First-principles data

r2SCAN+rVV10 predicts that C9H24Cl2N2O (space group P-1) has a hull distance of 89 meV per atom, a cohesion energy of 4.03 eV per atom and a density of 1.23 g cm⁻³.

HSE06 + spin-orbit coupling predicts that hole-type charge carriers in tetragonal Al2CS (space group P-4m2) has a (PF/τ)_max (300 K) of 24 ×10¹⁰ W/(m K² s), a (PF/τ)_max (600 K) of 84 ×10¹⁰ W/(m K² s) and a (PF/τ)_max (900 K) of 140 ×10¹⁰ W/(m K² s).

r2SCAN gives Ti3Ta3N7 (space group R3) a density of 9.49 g cm⁻³, a cohesion energy of 7.07 eV per atom and a total DOS at the Fermi energy of 0.17 per eV per atom.

r2SCAN gives tetragonal NiTa14 (space group P4_2/mnm) a computed fundamental gap including spin–orbit effects of 0.00 eV.

HSE06 gives triclinic BaCu2P2O8 (space group P-1) a computed VBM–CBM gap of 3.95 eV.

PBEsol gives tetragonal AlNi2Mo (space group P4/mmm) (sheared by +1.5% between the [110] and [001] axes) a near-Fermi-level density of states (DOS, window half-width ≈ 0.2 eV) of 0.768 states/eV per atom, a Fermi-surface average of v_F of 3.861 10⁵ m/s, an E_strain of 1.346 meV per atom and a shear stress τ of 2.367 GPa.

DD-RSH-CAM gives an oxygen vacancy (V_O) in monoclinic WBaO4 (space group P2_1/c) (4e (0.22, 0.73, 0.55)) (remark: further charges may be stable) a (+2/+1) double donor level above the valence band of 4.68 eV, a (+2/+1) double donor level below the conduction band of 1.86 eV, a (+1/0) donor level above the valence band of 4.72 eV and a (+1/0) donor level below the conduction band of 1.82 eV.

r2SCAN predicts that Y3O2F5 (space group Pnma) has a square root of the per-axis mean-square displacement (MSD) of Y at 298 K of 0.067 Å, a square root of the per-axis mean-square displacement (MSD) of O at 298 K of 0.074 Å and a square root of the per-axis mean-square displacement (MSD) of F at 298 K of 0.106 Å.

r2SCAN+U gives triclinic NbFe2MgO6 (space group P1) a μ_0M_s of 0.11 T.

MACE-MPA-0 (machine-learned potential) predicts that a neutral chromium vacancy (V_Cr) in cubic Cr2MgTe4 (space group Fd-3m) (28-atom host supercell, chemical potentials taken from the elemental phases) has a formation energy of 1.84 eV.

strained cells' levels (r2SCAN, without spin-orbit coupling) predicts that tetragonal Cd4MgTe5 (space group I-4m2) has a deformation potential constant E_1 for electrons of 4.7 eV.

r2SCAN predicts that orthorhombic Al3PtZr3 (space group Cmcm) has an average Bader volume per Zr atom of 17.0 Å3, an average Bader volume per Pt atom of 30.2 Å3 and an average Bader volume per Al atom of 16.4 Å3.